Simulation summary

r2SCAN gives InBSb2 (P3m1) a volume of the unit cell of 104.2 Å³ and a number of formula units Z of 1. r2SCAN predicts that CaFeO3 (Pnma) has a volume of the unit cell of 210.5 Å³ and a number of formula units Z of 4.